First-principles data

compound  symmetry  system  theory  result
GeS4Y5  I4/m  -  r2SCAN+rVV10  particle elongation (Gibbs–Wulff construction) 1; particle flatness (Wulff model) 1.01; area-weighted mean surface energy from the Wulff construction 0.904 J m⁻²; energy of formation of a 5 nm nanocrystal -1.938 eV atom⁻¹; Wulff shape sphericity Ψ 0.82
N5W2Zr3  P-6m2  in the unit cell of W2Mo3N5  r²SCAN  DOS within ~0.2 eV of EF 0.207 states/eV per atom
C8H15ClFNO4  P-1  -  r2SCAN+rVV10  theoretical Eg (direct) 5.20 eV
AsNa2S2  C2/m  -  r²SCAN  As–S nearest-neighbor distance 2.22 Å; Na–S nearest-neighbor distance 2.78 Å